## TiOCl3 (space group P21, no. 4)
r²SCAN+rVV10 results
electron effective mass: 3.00 m_e